With DFT (r2SCAN), we obtain for CoGaAsO (P4/nmm) a largest sphere-integrated spin magnetic moment of 0.16 μ_B.
Calculations on falottaite (MnC2O4·3H2O) with r2SCAN+U+rVV10 yield a ΔE_hull of 43 meV atom⁻¹ and a mass density of 2.05 g/cm3.
With DD-RSH-CAM, we obtain for In on Nb's site in B-Nb2O5 (C2/c) (remark: further charges may be stable) an emission linewidth at 300 K for electron capture by the -1 charge state of 0.82 eV.
Calculations on RaSr5Se6 (C2/m) with r2SCAN+rVV10 yield a ΔE_hull of 22 meV atom⁻¹, a cohesive energy of the solid of 4.64 eV/atom, a mass density of 4.93 g/cm3 and a formation enthalpy with spin-orbit coupling of -2.343 eV/atom.
Calculations on CaY3Se4 (No. 139) with DFT (r2SCAN) yield a N_3d(EF) of Ca in states/(eV·Ca atom) of 0.24, a N_4d(EF) of Y in states/(eV·Y atom) of 0.78 and a N_4p(EF) of Se in states/(eV·Se atom) of 0.059.
Calculations on In4GaScAs6 (No. 25) with DFT (PBEsol) yield a calculated direct band gap of 0.303 eV.
Calculations on Si vacancy in FeSi4As4 (P1) (site 1a at 0.24 0.35 0.44, in the growth that favours it most) with r2SCAN with HSE06 band edges (remark: further charges may be stable) yield a defect formation energy of the -2 charge state for EF at the valence band edge of 4.21 eV, a defect formation energy of the -3 charge state for EF at the valence band edge of 5.73 eV and a defect formation energy of the -4 charge state for EF at the valence band edge of 7.55 eV.
With r2SCAN+rVV10 with HSE06 band edges, we obtain for monolayer WSi2N4 on Au(111) (remark: this method failed a lab check: a barrier's change between two contacts, against spectra) an n-SBH of 1.45 eV and a p-SBH of 1.25 eV.